Calculated properties

When KCl5 in Cm is calculated with rev-vdW-DF2, the unit cell volume is 358.1 Å³ and the number of formula units Z is 2.